B2 CoAl by PW91 -> cell volume 23.17 Å³, number of formula units Z 1, volume per atom 11.58 Å³
monoclinic BiNbO3 (space group P21/c, no. 14) by r²SCAN+rVV10 -> cell volume 1253 Å³, number of formula units Z 16
rhombohedral In4PAs2Sb (space group R3m, no. 160) by vdW-DF-cx -> cell volume (hexagonal axes) 717.6 Å³, number of formula units Z 3
monoclinic ZrO2 (space group P21/c, no. 14) by rigid-ion Morse (force field) -> cell volume (12 atoms) 141.6 Å³